First-principles data

Calculations on the (110) surface of Pd2B (Pnnm) with RPBE (remark: on (110), next to B and Pd) yield a barrier to splitting adsorbed N2 in RPBE of 3.30 eV, a barrier to splitting gaseous N2 in RPBE of 3.15 eV, an energy of N2's fragments side by side in RPBE of 2.54 eV and a transition-state energy for splitting N2 in RPBE of 3.153 eV.